Computed values

Calculations on tetragonal AgAu7In2Sn2 [I4/mmm, no. 139] with r2SCAN meta-GGA yield a volume of the unit cell (Z = 2) of 538.8 Å³.
Calculations on CoSnO3 [R-3] with DFT (PBEsol) (remark: not the ground state) yield a volume of the unit cell (hexagonal axes) of 336.7 Å³, a number of formula units Z of 6 and a volume per atom of 11.22 Å³.
Calculations on tetragonal Co4Ge [I4/m, no. 87] with DFT (PBEsol) yield a volume of the unit cell (10 atoms) of 107.6 Å³.
With DFT (PBEsol), we obtain for monoclinic Ge10SiC [Cm, no. 8] a volume of the unit cell (24 atoms) of 490.8 Å³.
With RPBE, we obtain for C40 tantalum digermanide a volume of the unit cell of 151.0 Å³, a number of formula units Z of 3 and a volume per atom of 16.78 Å³.
With PET-OMat-S (machine-learned potential), we obtain for tetragonal Sr3Hf3Al2C2 [P-4m2, no. 115] a volume of the unit cell (Z = 1) of 228.8 Å³ and a volume per atom of 22.88 Å³.
Calculations on monoclinic Rb2InGe4As7 [P21/m, no. 11] with r2SCAN+rVV10 yield a volume of the unit cell (Z = 2) of 740.6 Å³.
Calculations on Zn2SeS [P-4m2] with DFT-LDA yield a volume of the unit cell of 80.86 Å³ and a number of atoms in the cell of 4.
With PET-OMat-S (machine-learned potential), we obtain for cubic VNiSi [F-43m, no. 216] a volume of the unit cell (Z = 4) of 163.6 Å³.
Calculations on monoclinic TiC5H5Cl3 [P21/m, no. 11] with r2SCAN+rVV10 yield a volume of the unit cell of 388.9 Å³, a number of atoms in the cell of 28 and a volume per atom of 13.89 Å³.
Calculations on GaAl2Te3 [C2/m] with r2SCAN+rVV10 yield a volume of the unit cell (24 atoms) of 747.4 Å³.
Calculations on hexagonal Sc3Zr2In3 [P63/mcm, no. 193] with r2SCAN meta-GGA yield a volume of the unit cell of 380.5 Å³, a number of atoms in the cell of 16 and a volume per atom of 23.78 Å³.
Calculations on rhombohedral Pd4Pb5 [R3m, no. 160] with r2SCAN+rVV10 yield a volume of the unit cell (hexagonal axes) of 614.5 Å³ and a number of atoms in the cell of 27.
With r2SCAN+rVV10, we obtain for triclinic B4O5S [P1, no. 1] a volume of the unit cell of 127.5 Å³ and a number of formula units Z of 1.
Calculations on rhombohedral RbFe(CO3)(SeO3) [R3, no. 146] with r2SCAN+U+rVV10 yield a volume of the unit cell (hexagonal axes, Z = 3) of 417.9 Å³.
Calculations on orthorhombic ZnRuGa [Pmmm, no. 47] with SOGGA yield a volume of the unit cell of 49.00 Å³ and a number of formula units Z of 1.
Calculations on trigonal Cd3SSe2 [P3m1, no. 156] with Stillinger-Weber (force field) yield a volume of the unit cell (Z = 1) of 160.2 Å³ and a volume per atom of 26.71 Å³.
With DFT (PBEsol), we obtain for FeB-type YNi [Pnma, no. 62] a volume of the unit cell of 155.0 Å³, a number of formula units Z of 4 and a volume per atom of 19.37 Å³.
Calculations on orthorhombic niobium monoboride [Pnma, no. 62] with rev-vdW-DF2 yield a volume of the unit cell of 91.28 Å³ and a number of atoms in the cell of 8.
Calculations on trigonal GaB2NAs2 [P3m1, no. 156] with PET-MAD-S 1.6 (machine-learned potential) yield a volume of the unit cell of 78.16 Å³ and a number of atoms in the cell of 6.
Calculations on tetragonal MgNiSn4 [I4/mcm, no. 140] with r2SCAN meta-GGA yield a volume of the unit cell (Z = 4) of 538.6 Å³ and a volume per atom of 22.44 Å³.
With HSE06 hybrid DFT, we obtain for monoclinic nickel tungsten oxide a volume of the unit cell of 128.3 Å³, a number of atoms in the cell of 12 and a volume per atom of 10.69 Å³.
Calculations on triclinic Li2MgGeSeS3 [P1, no. 1] with r2SCAN meta-GGA yield a volume of the unit cell (8 atoms) of 173.9 Å³.
Calculations on trigonal BaVAsO6 [P312, no. 149] with DFT (PBEsol) yield a volume of the unit cell of 122.5 Å³, a number of formula units Z of 1 and a volume per atom of 13.61 Å³.